AlSiO$_3$(OH) (#14) was studied in r2SCAN+rVV10, where its bulk modulus equals 170 GPa.
FeCo$_{10}$B$_3$ (#225) was studied in r²SCAN, where its bulk modulus equals 224 GPa.
TaWRu4 (Cmmm) was studied in GGA-PBEsol, where its bulk modulus equals 268 GPa.
Ca$_2$NiAgN (#123) was studied in r²SCAN, where its bulk modulus equals 77 GPa.